1. Al3RhGd3Ge2 (P-62m, no. 189): r2SCAN permittivity at 633 nm (ε1) 8.5, permittivity at 633 nm (ε2) 20
2. SnGa2Mg5 (I4/mcm, no. 140): r2SCAN permittivity at 633 nm (ε1) -10, permittivity at 633 nm (ε2) 28
3. IrSr2B10 (Pbam, no. 55): r2SCAN permittivity at 633 nm (ε1) 10, permittivity at 633 nm (ε2) 9.3
4. Ru3Sc3BP2 (P-62m, no. 189): r2SCAN permittivity at 633 nm (ε1) 13, permittivity at 633 nm (ε2) 28
5. AgRh2Ba5 (I4/mcm, no. 140): r2SCAN permittivity at 633 nm (ε1) -0.66, permittivity at 633 nm (ε2) 18
6. La2RuB10 (Pbam): r2SCAN permittivity at 633 nm (ε1) 8.9, permittivity at 633 nm (ε2) 12
7. Ba2C2At (C2/c, no. 15): r2SCAN+rVV10 permittivity at 633 nm (ε1) 1.2, permittivity at 633 nm (ε2) 2.6
8. Al3Ag4MgY2 (P-4m2, no. 115): r2SCAN permittivity at 633 nm (ε1) -7.8, permittivity at 633 nm (ε2) 6.8
9. IrMgCa (Pnma, no. 62): r2SCAN permittivity at 633 nm (ε1) -0.99, permittivity at 633 nm (ε2) 19
10. LaTiPt2Al (I-4m2): r2SCAN permittivity at 633 nm (ε1) 1.6, permittivity at 633 nm (ε2) 21
11. Sn3TeS2 (Immm, no. 71): r2SCAN+rVV10 permittivity at 633 nm (ε1) 8.6, permittivity at 633 nm (ε2) 37
12. TiCrMn2 (P4/mmm): r2SCAN permittivity at 633 nm (ε1) 2.3, permittivity at 633 nm (ε2) 14
13. In3Zr4Hf4 (Immm, no. 71): r2SCAN permittivity at 633 nm (ε1) -0.18, permittivity at 633 nm (ε2) 22
14. Sr3BaNa8 (P3m1, no. 156): r2SCAN permittivity at 633 nm (ε1) -8.3, permittivity at 633 nm (ε2) 2.6
15. Bi3La4Ba2N2 (I4/mmm, no. 139): r2SCAN+rVV10 permittivity at 633 nm (ε1) 9.6, permittivity at 633 nm (ε2) 5.6
16. Ni9NdSi2 (I41/amd, no. 141): r2SCAN permittivity at 633 nm (ε1) -11, permittivity at 633 nm (ε2) 24
17. Ga6AgPd2 (C2/m, no. 12): r2SCAN permittivity at 633 nm (ε1) -2.5, permittivity at 633 nm (ε2) 28
18. Sr2AgZn4Al3 (P-4m2): r2SCAN permittivity at 633 nm (ε1) -9.0, permittivity at 633 nm (ε2) 17
19. Al4RhSrSi2 (P4/mmm, no. 123): r2SCAN permittivity at 633 nm (ε1) 8.1, permittivity at 633 nm (ε2) 21
20. GaAu3Ca2 (Cm, no. 8): r2SCAN permittivity at 633 nm (ε1) -4.9, permittivity at 633 nm (ε2) 12
21. Ga2Pt2La (I4/mmm, no. 139): r2SCAN permittivity at 633 nm (ε1) -5.5, permittivity at 633 nm (ε2) 12
22. HfAgAuIn (F-43m): r2SCAN permittivity at 633 nm (ε1) 5.2, permittivity at 633 nm (ε2) 22
23. Sc2Rh5ZnSi2 (P4/mbm): r2SCAN permittivity at 633 nm (ε1) -2.8, permittivity at 633 nm (ε2) 19
24. PtCoW2 (I4/mmm, no. 139): r2SCAN permittivity at 633 nm (ε1) -4.5, permittivity at 633 nm (ε2) 28
25. Ni6Ge2B (P-62m): r2SCAN permittivity at 633 nm (ε1) 1.9, permittivity at 633 nm (ε2) 24
26. Sc3GeTe2 (C2/c): r2SCAN permittivity at 633 nm (ε1) 7.5, permittivity at 633 nm (ε2) 11
27. GdNi2 (Fd-3m): r2SCAN permittivity at 633 nm (ε1) -4.8, permittivity at 633 nm (ε2) 25
28. SnCrV6 (Pm-3, no. 200): r2SCAN permittivity at 633 nm (ε1) -4.2, permittivity at 633 nm (ε2) 31
29. Mg2Rh (Pnma): r2SCAN permittivity at 633 nm (ε1) -7.5, permittivity at 633 nm (ε2) 13
30. Ga4PtRhSr2 (Amm2, no. 38): r2SCAN permittivity at 633 nm (ε1) -8.5, permittivity at 633 nm (ε2) 12
31. Sn2Pt2Pd3 (C2/m, no. 12): r2SCAN permittivity at 633 nm (ε1) -5.7, permittivity at 633 nm (ε2) 15
32. Nb3CuSe6 (P63/mcm, no. 193): r2SCAN permittivity at 633 nm (ε1) 17, permittivity at 633 nm (ε2) 6.4